First-principles data

- Ba in a 6 nm thick Al6Ga16In14N36 layer: VASP (HSE06 on PBE+U geometries) Et − Ev 1.136 eV, e⁻ capture barrier 0.130 eV, log10 of the Shockley–Read–Hall lifetime -8.33 s, log₁₀ of the internal quantum efficiency ηi at J = 10 A/cm² -0.265 %
- C incorporated in a layer of Ga19In17N36 400 nm thick with a dopant density of 1e17 per cm³: HSE06 with charge correction, band edges from PBE+U corrected to HSE06 Et − Ev 0.8996 eV
- Ca in 400 nm of Ga20In16N36, doped to 3e16 cm⁻³: VASP (PBE+U) Et − Ev 0.4694 eV, open-circuit voltage Voc 1.43 V, log₁₀ Jd -24.6 A/cm²
- germanium in GaN: VASP (PBE+U) Et − Ev 1.640 eV, luminescence energy E_lum 1.35 eV, radiative electron capture coefficient 0.164 10⁻¹³ cm³/s
- Hg in a 400 nm thick Ga18In18N36 layer doped to 5 × 10¹⁶ cm⁻³: VASP (PBE+U) Et − Ev 0.7218 eV, open-circuit voltage Voc 1.28 V
- carbon in Al9Ga27N36: VASP (HSE06 on PBE+U geometries) Et − Ev 1.142 eV, activation energy for hole capture 0.262 eV, temperature of the DLTS peak maximum 526 K, luminescence energy E_lum 2.20 eV
- magnesium in Al6Ga30N36: HSE06 with charge correction, and PBE+U band edges corrected to HSE06 Et − Ev 0.4218 eV, luminescence energy E_lum 2.87 eV